Computed values

## SrCuZn2Sn (space group Imm2)
PET-MAD-S 1.6 (machine-learned potential) results
lowest optical phonon frequency at Γ (imaginary shown as negative): 79.49 cm-1

## Pb3S2Se (space group C2/c)
r²SCAN results
lowest optical phonon frequency at Γ (imaginary shown as negative): 10.50 cm-1

## Co3Si (space group P6_3/mmc), +3% equibiaxial strain in (10-10)
GFN1-xTB (tight binding) results
lowest optical phonon frequency at Γ (imaginary shown as negative): 91.52 cm-1

## MgHgZn3Te5 (space group R3m)
r²SCAN results
lowest optical phonon frequency at Γ (imaginary shown as negative): 21.68 cm-1
lattice thermal conductivity κ⊥ (normal to c) at 300 K: 3.415 W/m·K